First-principles data

We ran PBE on LiCrGe₂O₆ (space group P2₁/c, No. 14) (remark: in its own antiferromagnetic order) and found that its magnetization M is 0.00 μB per atom.
We ran r2SCAN on Nb3Ru5B2 (space group P4/mbm) and found that its magnetization M is 0.00 μB per atom.
When CaCrRh₂ (space group P4/mmm, No. 123) (under 6 GPa) is calculated with PBEsol, the magnetization M is 0.50 μB per atom.
We ran r2SCAN on Lu₂MnO₂Se₂ (space group P-4m2, No. 115) and found that its magnetization M is 0.00 μB per atom.
When Cu₃₂Cd₁₅MnO₆₄ (space group I-4, No. 82) is calculated with r2SCAN+U (remark: the magnetic order is undecided), the magnetization M is 0.04 μB per atom.
We ran r2SCAN+rVV10 on Mg7Zn8AlOF31 (space group Cm) and found that its magnetization M is 0.00 μB per atom.
When NbON (space group I4₁md, No. 109) is calculated with r2SCAN, the magnetization M is 0.00 μB per atom.
We ran r2SCAN on CrN (space group Cmcm) and found that its magnetization M is 0.00 μB per atom.
When CaCrNpO₆ (space group P-31c, No. 163) is calculated with r2SCAN+U, the magnetization M is 0.33 μB per atom.
We ran r2SCAN on Ba₂CaAlSi₂ (space group Ibam, No. 72) and found that its magnetization M is 0.14 μB per atom.
We ran r2SCAN+rVV10 on Rb₂HgSe₂ (space group Ibam, No. 72) and found that its magnetization M is 0.00 μB per atom.
When C12H6Br2Cu2FeN8 (space group C2/c) is calculated with r2SCAN+rVV10, the magnetization M is 0.00 μB per atom.